Calculated properties

crystal; symmetry; method; bulk modulus B [GPa]
Ga2Pd3Sr; P6/mmm, no. 191; DFT (r2SCAN); 111
AuPt2Ca6; Immm, no. 71; DFT (r2SCAN); 44
Sr5Si2N6; C2/m, no. 12; DFT (r2SCAN); 86
xenotime TbPO4; -; r2SCAN+D3, under hydrostatic pressure; 155
Cr2MnGeS6; R3, no. 146; DFT (r2SCAN); 92
Ti2HfC; Cmmm, no. 65; DFT (r2SCAN); 140
CsAg2Cl3; Immm; DFT (PBEsol); 29
Ba(H2Se)(SeH)2; Pmc21; r2SCAN+rVV10; 20